Simulation summary

At the DFT-r2SCAN level, Sr$_{2}$Ni$_{3}$CuSi$_{2}$ (space group P3m1) shows a Drude plasma frequency of 5.2 eV, a Fermi-surface rms of the electron group velocity of 0.67 ×10⁶ m/s, a N_↑(E$_{F}$) + N_↓(E$_{F}$) of 0.43 per eV per atom, an electron–phonon coupling constant λ of 0.27, a transport e-ph coupling strength (λ$_{tr}$) of 0.28 and a phonon energy at which the cumulative transport electron-phonon coupling reaches half its total of 20 meV.
At the r2SCAN shifted to the HSE06 gap level, Na$_{2}$ZrSeS$_{2}$ (space group C2/m) shows a calculated offset of the absorption onset above the band gap of 0.39 eV, a photon energy at which the direct absorption coefficient reaches 10 μm⁻¹ of 2.99 eV, an optical absorption coefficient for vertical transitions at a wavelength of 589 nm of 0.00 per μm and a limiting efficiency of a 0.5-micrometre-thick solar cell based on the direct absorption spectrum of 5.2 %.
According to r2SCAN+U, Ba$_{2}$VO$_{4}$ (space group P2$_{1}$/c) has a B$_{0}$ of 69 GPa.
At the DFT-HSE06 level, Ag$_{2}$Ni$_{2}$AsO$_{6}$ (space group C2/m) shows a calculated bandgap E$_{g}$ for a single spin orientation of 3.27 eV.
At the DFT-r2SCAN level, SrAgF$_{4}$ (space group C2/m) shows an avg. Bader vol. (Ag) of 16.4 Å3, an avg. Bader vol. (Sr) of 16.4 Å3 and an avg. Bader vol. (F) of 14.9 Å3.
According to r2SCAN shifted to the HSE06 gap, ordered Mg$_{0.5}$Cd$_{0.5}$O (space group R3m) has a calculated offset of the absorption onset above the band gap of 0.02 eV, a photon energy at which the direct absorption coefficient reaches 10 μm⁻¹ of 3.25 eV, an optical absorption coefficient for vertical transitions at a wavelength of 589 nm of 0.00 per μm and a limiting efficiency of a 0.5-micrometre-thick solar cell based on the direct absorption spectrum of 18.3 %.
At the DFT-r2SCAN level, FePtAu$_{2}$ (space group P4mm) shows a local magnetic moment on Fe of 3.30 μB and a local magnetic moment on Pt of 0.32 μB.
According to DFT-r2SCAN, Ti$_{2}$NbAu (space group P4/mmm) has a bulk resistivity times mean free path along the axis where the product is largest of 12.5 ×10⁻¹⁶ Ω m².